We ran r2SCAN+rVV10 on BKNa₂P₂ (space group P2₁/c) and found that its net magnetic moment is 0.00 μB per formula unit.